First-principles data

Formula & Symmetry & System & Method & Remark & Result \\
\hline
Be3 Cd3 S1 Se5 & Cm & - & PBEsol & - & calculated smallest direct gap 1.504 eV \\
B2 Ca2 O7 Si1 & P-421m & point defect B_Si & HSE06 & further charges may be stable & charge-state transition level (+/0) referenced to the VBM 0.55 eV; donor ionization energy (+/0) 7.17 eV; acceptor ionization energy (0/-) 0.97 eV; charge-state transition level (0/-) under the CBM 6.75 eV \\
Ni1 Ru1 Zr2 & P4/mmm & - & r2SCAN & - & formation energy per atom -0.50 eV/atom \\
Au1 Cu5(010) & Cmmm & 11.0 Å slab & r2SCAN & doubtful & average DOS within approximately ±0.2 eV of the Fermi level 0.274 states/eV per atom \\
Cu1 Sc2 Sn6 & Cmmm & - & r2SCAN & - & interband imaginary permittivity ε″ at 3 eV 16; interband imaginary permittivity ε″ at 5 eV 8.0 \\
Pt (110) covered by La2Hf2O7 (110) & - & - & r²SCAN+rVV10 & this method missed its lab check & out-of-plane static permittivity of the film's bulk crystal 24.9; clamped-ion bulk permittivity of the film material in the film thickness direction 4.33 \\
wurtzite GaSb & P63mc & Sb on Ga's site & r²SCAN+rVV10 with HSE06 band edges & further charges may be stable & ZPL (e⁻ capture at q = +1) 0.40 eV; Franck–Condon shift for electron capture at charge +1 0.20 eV \\
LaNiAs2 & I-4m2 & - & r2SCAN & - & calculated energy band gap 0.00 eV \\
Ag2 Ni1 Sn1 & P4/mmm & - & BLYP & - & average volume per atom 18.3 A^3/atom \\
SrW2O6 & Pnma & - & r2SCAN & - & formation energy per atom -2.56 eV/atom \\
Cs1 Se2 Y1(10-14) & R-3m & - & r²SCAN+rVV10 & - & surface energy σ 0.43 J/m2 \\
Ga1 In1 P2 S8 & P222 & - & r²SCAN+rVV10 shifted to the HSE06 gap & - & refractive index extrapolated to infinite wavelength 2.11; high-frequency dielectric constant ε_∞ 4.47; real part of the complex refractive index at 589 nm 2.19; long-wavelength refractive-index anisotropy 0.142; double refraction for 589 nm light 0.152; Abbe number V_d 20 \\
C16H20O2P2 & P21/c & - & r²SCAN+rVV10 & - & C–H nearest-neighbor distance 1.08 Å; C–O nearest-neighbor distance 1.36 Å; C–C nearest-neighbor distance 1.38 Å; C–P nearest-neighbor distance 1.71 Å \\
Ga2 O7 V2 & C2/c & - & r²SCAN+U & - & calculated direct-gap volume deformation potential a_V 1.10 eV; slope of ln(magnetic moment) vs. ln(volume) -0.07; bulk modulus 124 GPa \\
FeCo2Pt2Pd3 & P4/nmm & 2 + 2 superlattice & EAM (force field) & - & average volume per atom 13.5 A^3/atom \\
ScF3 (110) covered by CoAl (110) & - & - & r²SCAN+rVV10 & this method failed a lab check: work of separation & ideal work of separation 0.557 J/m2 \\